{"formula": "rock-salt GaTe", "case": "at 300 K", "xc": "r2SCAN meta-GGA", "phonon frequency below which 50% of the heat is carried for a grain size of 100 nm [cm-1]": 74, "phonon frequency below which 90% of the heat is carried for a grain size of 100 nm [cm-1]": 102}
{"formula": "SnBa₂OF₆", "sg": "Cc", "case": "at 300 K", "xc": "r2SCAN meta-GGA", "phonon frequency below which 50% of the heat is carried for a grain size of 100 nm [cm-1]": 45, "phonon frequency below which 90% of the heat is carried for a grain size of 100 nm [cm-1]": 286}
{"formula": "LaKP₂S₆", "sg": "P2₁/c", "case": "at 600 K", "xc": "r2SCAN meta-GGA", "phonon frequency below which 50% of the heat is carried for a grain size of 100 nm [cm-1]": 34, "phonon frequency below which 90% of the heat is carried for a grain size of 100 nm [cm-1]": 68}
{"formula": "Ba₂N₂F", "sg": "C2/c", "case": "at 300 K", "xc": "r2SCAN meta-GGA", "phonon frequency below which 50% of the heat is carried for a grain size of 100 nm [cm-1]": 54}
{"formula": "Al₂Ca₅Sb₆", "sg": "Pbam", "case": "at 300 K", "xc": "r²SCAN+rVV10", "phonon frequency below which 50% of the heat is carried for a grain size of 100 nm [cm-1]": 52, "phonon frequency below which 90% of the heat is carried for a grain size of 100 nm [cm-1]": 103}
{"formula": "LiInRh4O8", "sg": "F-43m", "case": "at 300 K", "xc": "r2SCAN meta-GGA", "phonon frequency below which 50% of the heat is carried for a grain size of 100 nm [cm-1]": 97, "phonon frequency below which 90% of the heat is carried for a grain size of 100 nm [cm-1]": 241}
{"formula": "MnBiSr₂S₅", "sg": "Cmc2₁", "case": "at 300 K", "xc": "r2SCAN meta-GGA", "phonon frequency below which 50% of the heat is carried for a grain size of 100 nm [cm-1]": 41, "phonon frequency below which 90% of the heat is carried for a grain size of 100 nm [cm-1]": 124}
{"formula": "AlMgLiF₆", "sg": "P321", "case": "at 600 K", "xc": "r2SCAN meta-GGA", "phonon frequency below which 50% of the heat is carried for a grain size of 100 nm [cm-1]": 85, "phonon frequency below which 90% of the heat is carried for a grain size of 100 nm [cm-1]": 236}
{"formula": "InCdSbSe", "sg": "R3m", "case": "at 300 K", "xc": "r²SCAN+rVV10", "phonon frequency below which 50% of the heat is carried for a grain size of 100 nm [cm-1]": 38, "phonon frequency below which 90% of the heat is carried for a grain size of 100 nm [cm-1]": 79}
{"formula": "ordered YAgTe₁.₅Se₀.₅", "sg": "Cm", "case": "at 300 K", "xc": "r²SCAN+rVV10", "phonon frequency below which 50% of the heat is carried for a grain size of 100 nm [cm-1]": 32, "phonon frequency below which 90% of the heat is carried for a grain size of 100 nm [cm-1]": 150}
{"formula": "Al₂InN₃", "sg": "Cc", "case": "at 600 K", "xc": "r2SCAN meta-GGA", "phonon frequency below which 50% of the heat is carried for a grain size of 100 nm [cm-1]": 108, "phonon frequency below which 90% of the heat is carried for a grain size of 100 nm [cm-1]": 365}
{"formula": "BiSrO₂Br", "sg": "Cmcm", "case": "at 300 K", "xc": "r2SCAN meta-GGA", "phonon frequency below which 50% of the heat is carried for a grain size of 100 nm [cm-1]": 58, "phonon frequency below which 90% of the heat is carried for a grain size of 100 nm [cm-1]": 359}
{"formula": "MgPbO₃", "sg": "R3c", "case": "at 300 K", "xc": "r2SCAN meta-GGA", "phonon frequency below which 50% of the heat is carried for a grain size of 100 nm [cm-1]": 77, "phonon frequency below which 90% of the heat is carried for a grain size of 100 nm [cm-1]": 255}
{"formula": "In₂Ba₂O₅", "sg": "Pmm2", "case": "at 300 K", "xc": "r2SCAN meta-GGA", "phonon frequency below which 50% of the heat is carried for a grain size of 100 nm [cm-1]": 66, "phonon frequency below which 90% of the heat is carried for a grain size of 100 nm [cm-1]": 288}
{"formula": "SrAl2Si2O8", "sg": "P-3c1", "case": "at 600 K", "xc": "r2SCAN meta-GGA", "phonon frequency below which 50% of the heat is carried for a grain size of 100 nm [cm-1]": 112, "phonon frequency below which 90% of the heat is carried for a grain size of 100 nm [cm-1]": 472}
{"formula": "HgHo₂O₄", "sg": "C2/m", "case": "at 300 K", "xc": "r2SCAN meta-GGA", "phonon frequency below which 50% of the heat is carried for a grain size of 100 nm [cm-1]": 65, "phonon frequency below which 90% of the heat is carried for a grain size of 100 nm [cm-1]": 180}
{"formula": "Ba3Hf2O7", "sg": "I4/mmm", "case": "at 600 K", "xc": "r2SCAN meta-GGA", "phonon frequency below which 50% of the heat is carried for a grain size of 100 nm [cm-1]": 87, "phonon frequency below which 90% of the heat is carried for a grain size of 100 nm [cm-1]": 332}
{"formula": "kotoite-type Cd₃B₂O₆", "case": "at 300 K", "xc": "r2SCAN meta-GGA", "phonon frequency below which 50% of the heat is carried for a grain size of 100 nm [cm-1]": 61, "phonon frequency below which 90% of the heat is carried for a grain size of 100 nm [cm-1]": 194}
{"formula": "KPdZrF7", "sg": "Pnna", "case": "at 300 K", "xc": "r2SCAN meta-GGA", "phonon frequency below which 50% of the heat is carried for a grain size of 100 nm [cm-1]": 52, "phonon frequency below which 90% of the heat is carried for a grain size of 100 nm [cm-1]": 336}
{"formula": "Mg₂SrN₂", "sg": "P-3m1", "case": "at 600 K", "xc": "r2SCAN meta-GGA", "phonon frequency below which 50% of the heat is carried for a grain size of 100 nm [cm-1]": 113, "phonon frequency below which 90% of the heat is carried for a grain size of 100 nm [cm-1]": 358}
{"formula": "MgTeO₄", "sg": "Cmmm", "case": "at 300 K", "xc": "r2SCAN meta-GGA", "phonon frequency below which 50% of the heat is carried for a grain size of 100 nm [cm-1]": 149, "phonon frequency below which 90% of the heat is carried for a grain size of 100 nm [cm-1]": 368}
{"formula": "Cr₂CoSeS₃", "sg": "Imm2", "case": "at 600 K", "xc": "r2SCAN meta-GGA", "phonon frequency below which 50% of the heat is carried for a grain size of 100 nm [cm-1]": 73, "phonon frequency below which 90% of the heat is carried for a grain size of 100 nm [cm-1]": 148}
{"formula": "tetragonal double perovskite TaHoBa₂O₆", "case": "at 300 K", "xc": "r2SCAN meta-GGA", "phonon frequency below which 50% of the heat is carried for a grain size of 100 nm [cm-1]": 119, "phonon frequency below which 90% of the heat is carried for a grain size of 100 nm [cm-1]": 337}
{"formula": "NiTi₂O₁₀P₂", "sg": "P2₁/c", "case": "at 600 K", "xc": "r²SCAN+U", "phonon frequency below which 50% of the heat is carried for a grain size of 100 nm [cm-1]": 86, "phonon frequency below which 90% of the heat is carried for a grain size of 100 nm [cm-1]": 400}